Within DFT (r2SCAN), TiTaRu$_{2}$ (space group Cmcm) is found to have a cell volume of 241.1 Å³ and a number of formula units Z of 4.
Within GFN1-xTB (tight binding), SnSi4CGe4 (space group R3m) is found to have a cell volume (hexagonal axes) of 633.8 Å³, a number of atoms in the cell of 30 and a volume per atom of 21.13 Å³.
Within DFT (r2SCAN), Cs2Mg2Zn6As3P3 (space group C2) is found to have a cell volume of 741.9 Å³ and a number of formula units Z of 2.
Within DFT (r2SCAN), Sr$_{2}$SbAsH$_{2}$ (space group Pm) is found to have a cell volume of 147.1 Å³ and a number of atoms in the cell of 6.
Within SevenNet-0+D3(BJ) (machine-learned potential), Cs$_{2}$Li$_{2}$SiO$_{4}$ (space group P$\bar{1}$) is found to have a cell volume of 287.6 Å³ and a number of atoms in the cell of 18.
Nd2NiO4 (space group Cmce) was studied in r²SCAN+U, where its cell volume (Z = 4) equals 367.1 Å³.
Cu$_{3}$AgGa$_{4}$O$_{8}$ (space group R$\bar{3}$m) was studied in hybrid DFT (HSE06), where its cell volume (hexagonal axes) equals 539.9 Å³ and its number of formula units Z equals 3.
Within DFT (r2SCAN), LaCoSi$_{3}$ (space group C2/m) is found to have a cell volume of 672.8 Å³, a number of formula units Z of 8 and a volume per atom of 16.82 Å³.